DFT results

compound; symmetry; case; theory; remark; result
MoTaC₂; P3̄m1; using the MoVC₂ cell parameters; PBEsol; -; "bulk resistivity × MFP, basal plane 7.898 10⁻¹⁶ Ω m²; c-axis resistivity–mean free path product 8.061 10⁻¹⁶ Ω m²"
KFeF₃ (potassium iron trifluoride); Pm3̄m; -; SevenNet-0 (machine-learned potential); not the ground state; "GH 16.83 GPa; aggregate Young's modulus Y (VRH) 45.87 GPa; Hill-averaged Poisson ratio 0.363; longitudinal sound velocity vl (polycrystalline) 4.747 km s⁻¹; polycrystalline transverse sound velocity 2.204 km s⁻¹; θD from elastic constants 302.6 K"
YNiGa₂; Cmcm; -; r2SCAN, from the optical spectrum; -; ωp,intra 5.00 eV
SrCuAlS₃; Cmcm; -; r2SCAN+rVV10; -; net magnetic moment μ 0.0 μB per atom
RbMo₂Br₄Cl₃; P2/c; -; r2SCAN+rVV10; -; formation energy from the elements -1.2 eV/atom
rutile tantalum dioxide; P4₂/mnm; -; r2SCAN, for the best-conducting or the mean polarisation; -; lowest plasmon energy (best-conducting or mean polarization) 3.40 eV
Ti₃TlH₃; Pm3̄n; -; r2SCAN; -; net magnetic moment μ 0.3 μB per atom
Cu₂ZrBr₆; P3̄; -; optB86b-vdW; -; "density 4.76 g/cm^3; energy above the convex hull of competing phases 38 meV/atom"